Within DFT (LDA), Al2ZnSnN4 (Pm) is found to have a cell volume of 93.43 Å³ and a number of atoms in the cell of 8. Within PET-OMat-S (machine-learned potential), monoclinic Nb5Fe (C2/m, no. 12) is found to have a cell volume V of 205.1 Å³ and a number of formula units Z of 2. SrPt3B (P4mm) was studied in hybrid DFT (HSE06), where its volume of the unit cell (Z = 1) equals 82.19 Å³. Within DFT (r2SCAN), orthorhombic YMn2Si3 (Cmcm, no. 63) is found to have a volume of the unit cell of 362.6 Å³ and a number of atoms in the cell of 24. Within hybrid DFT (HSE06), MgYCu4 (F-43m) is found to have a volume of the unit cell (Z = 4) of 381.7 Å³. Within DFT (r2SCAN), monoclinic Sr3Ga2Ge4 (C2/m, no. 12) is found to have a volume of the unit cell of 452.5 Å³, a number of atoms in the cell of 18 and a volume per atom of 25.14 Å³. rhombohedral BaPdAgAu (R3m, no. 160) was studied in DFT (r2SCAN), where its volume of the unit cell (hexagonal axes) equals 309.4 Å³ and its number of atoms in the cell equals 12. Within optB88-vdW, trigonal CaAl2Ge2 (P-3m1, no. 164) is found to have a conventional cell volume (Z = 1) of 108.4 Å³. Within MS2, spinel LiTi2O4 is found to have a cell volume (Z = 8) of 586.3 Å³. Within DFT (r2SCAN), tetragonal YCrAl5 (P4/mmm, no. 123) is found to have a unit cell volume (Z = 1) of 130.1 Å³ and a volume per atom of 18.58 Å³. Within DFT (PBE), tetragonal ScMn2P2 (I4/mmm, no. 139) is found to have a unit-cell volume of 134.0 Å³, a number of formula units Z of 2 and a volume per atom of 13.40 Å³. Within HSE06+D3, ZnBi2S4 (P-3m1) is found to have a volume of the unit cell (Z = 2) of 372.9 Å³. TaBS4 (I41/a) was studied in DFT (r2SCAN), where its cell volume V equals 376.1 Å³ and its number of atoms in the cell equals 24. Within DFT (PBE), orthorhombic Ge2N2O (Cmc2_1, no. 36) is found to have a volume of the conventional unit cell (20 atoms) of 287.3 Å³ and a volume per atom of 14.37 Å³. Within DFT (r2SCAN), tetragonal CsRbNa2SeTe (P4mm, no. 99) is found to have a cell volume V of 214.4 Å³ and a number of formula units Z of 1. Within DFT (LDA), wurtzite GaSb (P63mc) is found to have a volume of the conventional unit cell (4 atoms) of 110.5 Å³ and a volume per atom of 27.61 Å³.